Hf2CS2 [I4/mmm] / PBE+D3(BJ) / cell volume (10 atoms) 197.0 Å³
PbFCl-type LaSeF / HSE / volume of the unit cell (Z = 2) 123.4 Å³ / volume per atom 20.56 Å³
orthorhombic TaNbS5 [No. 31] / GGA-PBE / volume of the unit cell 449.7 Å³ / number of atoms in the cell 14
monoclinic CsBa2VCl8 [No. 10] / r2SCAN+U+rVV10 / unit-cell volume (Z = 1) 368.3 Å³ / volume per atom 30.69 Å³